Task: estimate the r²SCAN+rVV10 result for C₉H₂₀Cl₂O₄Ti (P1̄).
Answer: V/N 9.3 Å3/atom

Q: What does HSE give for MoAl5 (Amm2)?
A: The density of states within about 0.2 eV of the Fermi energy is 0.367 states/eV per atom.

Task: estimate the r²SCAN+rVV10 shifted to the HSE06 gap result for olivine-type Mn₂SnSe₄.
Answer: computed absorption onset relative to the band gap 0.33 eV, direct absorption edge (α = 10 μm⁻¹) 2.41 eV, absorption coefficient at 589 nm from direct transitions 5.4 per μm and ideal solar cell efficiency for a 0.5 μm thick absorber with direct absorption only 22.6 %

Q: What does r²SCAN give for a self-trapped hole in Hf7TiO16 (P1)?
A: The EST is 0.65 eV, the height of the level above the top of the valence band is 1.83 eV and the energy cost of the lattice distortion is 1.18 eV.